Simulation summary

## Al₃GaC₂O₂ (Fmm2)
SCAN+rVV10 results
electron band mass: 0.28 m0

## TiNb₂Pt (Ama2)
r²SCAN results
enthalpy of formation: -0.58 eV atom⁻¹

## In₅P₄As (Imm2)
r2SCAN+D3(BJ) results
electron band mass: 0.06 m0

## HfAuAl(10-10) (P-62m), 17.5 Å film
r²SCAN results
surface energy: 2.08 J m-2

## Bi₂ZnO₅ (Pbca)
r²SCAN results
mean atomic volume: 13.9 Å³ per atom

## Y₂ScN₃ (P-3m1)
r2SCAN + SOC results
remark: The undoped crystal's own electrons and holes change the coefficient by 10 μV/K or more up to 10¹⁹ per cm³ at 600 K and up to 10¹⁹ at 900 K, and the second set's often at heavier doping and lower temperature too. Those values, of which some even have their sign reversed, hang on the gap, and on giving electrons and holes the same relaxation time. r2SCAN usually makes a gap too narrow. HSE06 gives these bands a gap of 0.98 eV
thermoelectric power of the undoped crystal at 300 K with density-of-states scattering: -405 uV/K
thermoelectric power of the undoped crystal at 600 K with density-of-states scattering: -300 uV/K
thermoelectric power of the undoped crystal at 900 K with density-of-states scattering: -234 uV/K

## YAG (YAG) (Ia-3d), W_Y
HSE results
photoluminescence linewidth at 300 K for recombination of a conduction-band electron with the defect in charge state +2: 0.78 eV

## Bi₃IrO₇ (P-1)
r²SCAN results
C24: 12.0 GPa
C25: -6.3 GPa
C26: -23.9 GPa
C34: 24.5 GPa
C35: 14.3 GPa
C36: -15.3 GPa

## SnS (Pnma)
vdW-DF-cx results
calculated band gap E_g of an isolated single layer: 1.37 eV

## Sc₃RhNi₂Ge₃ (Amm2)
GGA-PBEsol results
average DOS within approximately ±0.2 eV of the Fermi level: 0.498 states/eV per atom

## HfPtGe (Pnma), valence-band holes
r2SCAN + SOC results
remark: The undoped crystal's own electrons and holes change the coefficient by 10 μV/K or more up to 10²⁰ per cm³ at 300 K, up to 10²¹ at 600 K and up to 10²¹ at 900 K, and the second set's often at heavier doping and lower temperature too. Those values, of which some even have their sign reversed, hang on the overlap, and on giving electrons and holes the same relaxation time. HSE06 gives these bands no gap
maximum S²σ/τ at 300 K: 13 ×10¹⁰ W/(m K² s)
maximum S²σ/τ at 600 K: 20 ×10¹⁰ W/(m K² s)
maximum S²σ/τ at 900 K: 17 ×10¹⁰ W/(m K² s)

## Ti₂CoIrAs₂ (Pm)
r²SCAN results
electron band mass: 3.10 m0

## Ti3NbN4 (Pm-3m)
r²SCAN results
single-axis rms displacement u_rms (Ti, 298 K): 0.064 Å
single-axis rms displacement u_rms (Nb, 298 K): 0.059 Å
single-axis rms displacement u_rms (N, 298 K): 0.059 Å

## Sr2TbAlSe5 (Cmc21), Al vacancy, in the growth that favours it most
r2SCAN+rVV10 with HSE06 band edges results
remark: further charges may be stable
defect formation energy E^f for a mid-gap Fermi level: 1.26 eV

## dysprosium formate (Dy(HCO₂)₃) (R3m)
HSE results
remark: 4f levels left out
calculated band gap: 5.86 eV

## LaNiGa₂(001) (Cmmm), terminated by a half-occupied layer of La₂Ga over Ni₂Ga₃
r²SCAN results
surface energy: 1.24 J m-2

## Ca2NbMoO6 (C2/m)
r2SCAN+U results
largest local spin moment inside an integration sphere: 1.65 μ_B

## L12 Zr₃In
r2SCAN with the coupling to phonons results
electronic specific heat coefficient γ calculated with r2SCAN: 8.93 mJ/(mol K²)

## LaZn₃Al (Cmme)
r²SCAN results
remark: metallic, and in good metals electrons carry most of the heat
ratio of bulk to shear moduli (K/G): 1.65
longitudinal elastic wave velocity (v_l): 4.80 km s⁻¹
shear sound velocity: 2.78 km s⁻¹
average acoustic velocity: 3.08 km s⁻¹
Debye temperature: 341 K
lower limit of lattice thermal conductivity: 0.79 W/(m K)

## beryllium oxide (BeO) (Pm-3n)
PET-OMAD-S (machine-learned potential) results
Hill-averaged shear modulus G_H: 89.18 GPa
polycrystalline Young's modulus (Hill): 227.8 GPa
C11: 376.8 GPa
C12: 66.92 GPa
C44: 60.56 GPa
VRH Poisson's ratio: 0.277
measured: BeO (P63mc): Young's modulus 345 GPa (sintered ceramic), Poisson's ratio 0.26 (ceramic, 99.5% BeO); BeO (wurtzite, P63mc): shear modulus 165.33 GPa (298 K, Hill average from single-crystal constants, ultrasonic pulse)

## Li₂ZnHfO₄ (I-4m2)
r²SCAN results
convex hull distance ΔE_hull: 46 meV per atom
E_coh: 5.41 eV atom⁻¹
ρ_calc: 6.78 g/cm3
formation energy with SOC: -2.617 eV atom⁻¹

## AlB2P2As (I-4m2), (100) surface, 3.4 Å film
r²SCAN results
average nearest-neighbour interatomic distance: 1.980 Å
film thickness measured between the outermost atomic centers: 5.550 Å
minimum interatomic distance: 1.904 Å

## RuRhSn₄ (I4/mcm), Mössbauer hyperfine parameters of 99Ru
r²SCAN results
Ru Mössbauer shift δ (w.r.t. Ru metal): -0.63 mm/s
eQV_zz(Ru): 0.16 mm/s
electric field gradient (EFG) V_zz at ruthenium nuclei: 2.07 ×10²¹ V/m²
EFG asymmetry parameter η at the Ru site: 0.00

## cubic RuS₂(100) grown on tetragonal Si₃Ge(110) [diamond structure (100)]
r2SCAN+rVV10 results
shortest nearest-neighbor distance across the interface: 2.17 Å
interface dipole Δ: 0.23 eV

## La₃NiWO₆S₃ (P6₃/m)
r²SCAN results
magnetic moment per atom: 0.07 Bohr magnetons per atom

## Na3MoO4 (P-1), (10-1) surface
r2SCAN+U results
ΔE_H* (anion site): -0.01 eV

## rutile IrO₂(101) contact on cubic CsAu(110)
r2SCAN+rVV10 with HSE06 band edges results
remark: this method failed a lab check: a barrier's change between two metals on one substrate
n-type barrier height: 0.190 eV
p-type barrier height: 0.880 eV

## TcCo₂In₄(112) (P4/mmm)
r²SCAN results
surface energy: 1.08 J m-2

## KClF (I4/mmm)
r²SCAN results
effective mass of holes in the a–b plane: 2.0 m0

## Zr10Ga3Sb3 (P-62m)
r²SCAN results
Sb quadrupolar coupling constant C_Q (absolute value): 132 MHz
max. NQR freq. (Sb): 35.5 MHz

## LaAg (Cmcm)
r²SCAN results
C44: 10.5 GPa
C55: 20.6 GPa
C66: 3.2 GPa

## LaNi4Pt (Cmmm)
r2SCAN + SOC results
μ₀M_spin: 0.23 T